First-principles data

r²SCAN run on alpha-VNaO2 finished: volume of the unit cell (hexagonal axes) = 124.0 Å³, number of formula units Z = 3, volume per atom = 10.33 Å³
r²SCAN run on simple cubic Ge [Pm-3m] finished: unit cell volume (1 atom) = 19.21 Å³
GGA-PBE run on Sn2ZnNa6 [C2/m] finished: unit cell volume = 518.5 Å³, number of formula units Z = 2
GGA-PBEsol run on Lu2CoGa8 [P4/mmm] finished: cell volume (11 atoms) = 184.0 Å³, volume per atom = 16.73 Å³
GGA-PBEsol run on MgLuNi2P2 [P-3m1] finished: unit cell volume = 89.57 Å³, number of atoms in the cell = 6
r2SCAN+U run on CoCsF4 [P4/mmm] finished: volume of the unit cell (Z = 1) = 98.46 Å³
GGA-PBEsol run on InRhFeHf [F-43m] finished: cell volume V = 246.8 Å³, number of atoms in the cell = 16
DFT-LDA run on paraelectric hexagonal YMnO3 [P63/mmc] finished: cell volume V = 118.4 Å³, number of formula units Z = 2, volume per atom = 11.84 Å³
SevenNet-0 (machine-learned potential) run on TaNbV4 [F-43m] finished: conventional cell volume = 363.4 Å³, number of formula units Z = 4, volume per atom = 15.14 Å³
HSE run on GaAu2NiSc4 [R-3m] finished: unit-cell volume (hexagonal axes, Z = 3) = 444.0 Å³, volume per atom = 18.50 Å³
revPBE+D3 run on monoclinic gallia finished: unit cell volume = 215.6 Å³, number of formula units Z = 4
HSE run on CdAgAsO4 [I-4] finished: conventional cell volume = 240.8 Å³, number of atoms in the cell = 14
SevenNet-0 (machine-learned potential) run on AgCu2Lu3O6 [C2/m] finished: unit cell volume = 361.0 Å³, number of formula units Z = 2
GGA-PBEsol run on MoTiTa2C2 [P3m1] finished: volume of the unit cell (Z = 1) = 78.00 Å³, volume per atom = 13.00 Å³
r²SCAN run on LuAgW2O8 [C2/m] finished: volume of the conventional unit cell = 594.2 Å³, number of formula units Z = 4
GGA-PBEsol run on Co9Cu5 [P3m1] finished: conventional cell volume (14 atoms) = 150.1 Å³
PET-OMAD-S (machine-learned potential) run on PtMgLiSb [F-43m] finished: conventional cell volume (16 atoms) = 269.5 Å³, volume per atom = 16.84 Å³
GGA-PBEsol run on Y4BS3 [Cmmm] finished: unit cell volume (Z = 2) = 321.7 Å³, volume per atom = 20.10 Å³
GGA-PBEsol run on MgCdNi4Ga2 [Cmmm] (remark: doubtful: it relaxed to a cell whose proportions differ from the given one's by over 8%) finished: cell volume = 205.1 Å³, number of formula units Z = 2
r²SCAN run on AuPt4CrP [P4/mmm] finished: volume of the conventional unit cell (7 atoms) = 108.2 Å³, volume per atom = 15.46 Å³
r²SCAN run on MoTi2 [I4/mmm] finished: cell volume = 99.12 Å³, number of atoms in the cell = 6, volume per atom = 16.52 Å³
r2SCAN+rVV10 run on lithium orthothiophosphate [I-43m] finished: unit cell volume (Z = 2) = 280.3 Å³
GGA-PBEsol run on InMo3Se3 [P63/m] finished: cell volume V (Z = 2) = 296.6 Å³
r²SCAN run on Ge7C [P-43m] finished: unit cell volume (Z = 1) = 158.2 Å³
r²SCAN run on CuPbGeAs3 [P1] finished: unit cell volume (Z = 2) = 294.7 Å³
r²SCAN run on TcMoTaHf3Ba6O18 [P63mc] finished: cell volume = 855.0 Å³, number of formula units Z = 2
r²SCAN run on Nb3Sb [Pm-3n] finished: unit cell volume (Z = 2) = 147.3 Å³
r²SCAN run on Cu7Pd6 [I4/mmm] finished: cell volume (Z = 2) = 340.6 Å³
vdW-DF-cx run on V2ZrN [P4/nmm] finished: unit cell volume = 103.2 Å³, number of formula units Z = 2
r²SCAN run on ScAuSe2 [P3m1] finished: conventional cell volume = 94.43 Å³, number of atoms in the cell = 4, volume per atom = 23.61 Å³
DFT-LDA run on antiperovskite SnSr3O [Pm-3m] finished: unit cell volume (5 atoms) = 126.8 Å³
r2SCAN+rVV10 run on Sn4InSb5 [R3m] finished: volume of the conventional unit cell (hexagonal axes, Z = 3) = 869.7 Å³, volume per atom = 28.99 Å³